At the BEEF-vdW level, hexagonal dirubidium uranium hexafluoride (space group P$\bar{6}$2m) shows a largest local spin magnetic moment μ$_{spin}$ of 1.976 μB.

According to r2SCAN, triclinic YMg$_2$Co (space group P$\bar{1}$) has a ρλ product along the least favorable axis of 39.7 ×10⁻¹⁶ Ω m².